Computed values

Calculations on Al (aluminium) with PBE+D3 yield a volume of the unit cell (4 atoms) of 64.16 Å³.
Calculations on ordered W0.5Mo0.5N (P3m1) with PBEsol yield a volume of the unit cell of 46.08 Å³ and a number of atoms in the cell of 4.
Calculations on hexagonal chromium disilicide with PBEsol yield a volume of the unit cell (9 atoms) of 104.3 Å³.
Calculations on ordered AlP0.2As0.8 (Cm) with PBEsol yield a volume of the unit cell (20 atoms) of 448.1 Å³.
With LDA, we obtain for PbSnS2 (P21/m) a volume of the unit cell of 187.4 Å³ and a number of atoms in the cell of 8.
Calculations on Li4Dy3YS8 (R-3m) with r2SCAN yield a volume of the unit cell (hexagonal axes) of 977.8 Å³, a number of atoms in the cell of 48 and a volume per atom of 20.37 Å³.
Calculations on Sr2CuPdAl6 (Amm2) with SCAN+rVV10 yield a volume of the unit cell (20 atoms) of 403.3 Å³.
With r2SCAN, we obtain for Hf3Al3C5 (P63/mmc) a volume of the unit cell (22 atoms) of 261.1 Å³.
With r2SCAN, we obtain for Ni2PtSe4 (P-1) a volume of the unit cell of 128.2 Å³ and a number of atoms in the cell of 7.
Calculations on Ba2BiTaO6 (P4/mmm) with LDA yield a volume of the unit cell of 153.4 Å³, a number of formula units Z of 1 and a volume per atom of 15.34 Å³.
With r2SCAN, we obtain for TiW4Cr (C2/m) a volume of the unit cell of 182.0 Å³ and a number of formula units Z of 2.
With RPBE, we obtain for Zn3In2S6 (P3m1) a volume of the unit cell of 255.8 Å³ and a number of formula units Z of 1.